Zn3Mn2Ta4O16 in P1 / r2SCAN+U / formation energy from the elements -2.58 eV/atom
TiTa2Fe3 in P4/mmm / r²SCAN / formation energy from the elements -0.10 eV/atom
LuCuSb2 in P4/nmm / r²SCAN / formation energy from the elements -0.57 eV/atom
BaPtAl2 in R3m / r²SCAN / formation energy from the elements -0.79 eV/atom
TiCoPt2 in P4/mmm / r²SCAN / formation energy from the elements -0.76 eV/atom
Y2Co3NiGe4 in P-4m2 / r²SCAN / formation energy from the elements -0.61 eV/atom
RbCdPdBr6 in C2 / r2SCAN+rVV10 / formation energy from the elements -0.90 eV/atom
ordered Zr1.5Ti0.5Pd in Amm2 / TM / formation energy from the elements -0.42 eV/atom